Computed values

PBEsol predicts that PbTi2HfO6 (P4/mmm) has a cell volume (10 atoms) of 114.9 Å³. r2SCAN predicts that GdMgSn (I4/mmm) has a cell volume (12 atoms) of 312.5 Å³. LDA gives CoSb6Te2 (P-62m) a cell volume (Z = 1) of 227.5 Å³. PBEsol gives Cd2Al2O5 (Ima2) a cell volume of 398.0 Å³ and a number of formula units Z of 4. r2SCANh predicts that Heusler Co2FeGe (Fm-3m) has a cell volume of 184.8 Å³ and a number of atoms in the cell of 16. r2SCAN gives LuCoBN (P4/nmm) a cell volume (8 atoms) of 85.11 Å³. r2SCAN predicts that Ce4Rh3 (I-43d) has a cell volume of 674.2 Å³ and a number of atoms in the cell of 28. r2SCAN predicts that Mg2Cd3S5 (Imm2) has a cell volume of 485.1 Å³ and a number of formula units Z of 2. EAM (force field) gives Ni2CuAl3 (P2/m) a cell volume of 81.10 Å³ and a number of atoms in the cell of 6. RPBE gives KTiO(AsO4) (Pna2_1) a cell volume of 1009 Å³, a number of atoms in the cell of 64 and a volume per atom of 15.76 Å³. MACE-MPA-0+D3(BJ) (machine-learned potential) predicts that Sr2SnPbO6 (Fm-3m) has a cell volume (Z = 4) of 582.9 Å³. r2SCAN0 gives α-KNO3 (Pnma) a cell volume of 309.2 Å³, a number of formula units Z of 4 and a volume per atom of 15.46 Å³. SevenNet-l3i5 (machine-learned potential) predicts that InGaAsSb (P3m1) has a cell volume of 118.7 Å³, a number of formula units Z of 1 and a volume per atom of 29.67 Å³. r2SCAN predicts that KUO2(SO4)(OH)·H2O (P2_1/c) has a cell volume (Z = 4) of 691.0 Å³. SevenNet-l3i5 (machine-learned potential) gives Pb2HgSe2Cl2 (C2/m) a cell volume of 485.2 Å³, a number of formula units Z of 2 and a volume per atom of 34.65 Å³. r2SCAN predicts that Ba3SrRe2O9 (P-3m1) has a cell volume of 222.2 Å³ and a number of formula units Z of 1.